{"compound": "tetragonal C1 Ru1 Sc2 Zn1", "space_group": "P4/mmm, no. 123", "method": "DFT (r2SCAN)", "real permittivity ε′ at 633 nm": 1.1, "imaginary part of the dielectric constant at a wavelength of 633 nm": 20}
{"compound": "triclinic Cu1 O15 V6", "space_group": "P1, no. 1", "method": "r2SCAN+U", "nearest-neighbour bond length d(V–O) [Å]": 1.57, "nearest-neighbour bond length d(Cu–O) [Å]": 1.85}
{"compound": "Cu2Sn2Cl7", "space_group": "C2/m", "method": "r2SCAN+rVV10", "E_hull [meV atom⁻¹]": 76, "energy of cohesion [eV/atom]": 3.15, "theoretical density [g cm⁻³]": 3.55, "ΔHf (incl. SOC) [eV/atom]": -0.927}
{"compound": "tetragonal Co2 Ge2 Y1", "space_group": "I4/mmm, no. 139", "system": "(101) face, Y termination above Co", "method": "DFT (r2SCAN)", "electron work function [eV]": 2.7}